Computed values

At the GGA-PBEsol level, rhombohedral NiGa₁₂O₁₉ in R3̄, #148 (temperature: 300) shows a share of the heat-carrying phonons' scattering that is by four-phonon collisions at 300 K by the Boltzmann equation in PBEsol of 15.4 % and a free path beyond which half of the heat is carried at 300 K by the Boltzmann equation in PBEsol of 67.3 nm.